DFT results

[DFT (r2SCAN)] MgIn2Ge3Te2 (C2, No. 5): volume of the conventional unit cell (Z = 2) = 491.5 Å³
[PBE+U] MnSiO3 (C2/c, No. 15): volume of the conventional unit cell = 484.4 Å³, number of formula units Z = 8, volume per atom = 12.11 Å³